With PET-OMat-S (machine-learned potential), we obtain for FePd6Ir (space group P4/mmm) a unit cell volume of 118.7 Å³ and a number of formula units Z of 1. Calculations on Fe5CoGa2 (space group P4/mmm) with DFT-r2SCAN yield a cell volume (Z = 1) of 96.40 Å³ and a volume per atom of 12.05 Å³. With DFT-r2SCAN, we obtain for ordered Mg0.5Zn0.5Se (space group Pmm2) a cell volume (4 atoms) of 97.73 Å³. Calculations on Ag2LuGaSe4 (space group I-4) with DFT-HSE06 yield a volume of the unit cell of 440.0 Å³ and a number of atoms in the cell of 16. Calculations on Ga5As4Sb (space group R3m) with DFT (LDA) yield a unit cell volume (hexagonal axes) of 699.7 Å³ and a number of formula units Z of 3. Calculations on ordered LiIn0.5Al0.5Te2 (space group I-4) with DFT-PBEsol yield a cell volume of 495.4 Å³ and a number of atoms in the cell of 16. Calculations on brownmillerite Ca2Al2O5 with r²SCAN+rVV10 yield a cell volume of 403.2 Å³, a number of formula units Z of 4 and a volume per atom of 11.20 Å³. Calculations on FePd3 (space group I4/mmm) with MEAM (force field) yield a unit cell volume (Z = 2) of 113.9 Å³ and a volume per atom of 14.24 Å³.